Calculated properties

AlIrLa in Pnma by DFT-r2SCAN → E_hull 15 meV/atom, atomization energy per atom 5.76 eV/atom, density of states at the Fermi energy 0.57 per eV per atom, unrenormalized Sommerfeld coefficient γ_0 4.05 mJ/(mol K²), ρ_calc 9.46 g/cc, formation energy per atom including spin-orbit coupling -0.862 eV/atom
Ti₂BiSe₆ in C2/m by r2SCAN+rVV10 → E_hull 92 meV/atom, atomization energy per atom 4.08 eV/atom, density of states at the Fermi energy 0.36 per eV per atom, unrenormalized Sommerfeld coefficient γ_0 7.74 mJ/(mol K²), ρ_calc 5.82 g/cc, formation energy per atom including spin-orbit coupling -0.871 eV/atom
Ga₃Ti₂Zr₄N₃ in C2/c by DFT-r2SCAN → E_hull 64 meV/atom, atomization energy per atom 5.86 eV/atom, density of states at the Fermi energy 0.38 per eV per atom, unrenormalized Sommerfeld coefficient γ_0 10.7 mJ/(mol K²), ρ_calc 6.59 g/cc
Ti₂ZrMg in P4mm by DFT-r2SCAN → E_hull 57 meV/atom, atomization energy per atom 4.15 eV/atom, density of states at the Fermi energy 0.74 per eV per atom, unrenormalized Sommerfeld coefficient γ_0 7.00 mJ/(mol K²), ρ_calc 4.39 g/cc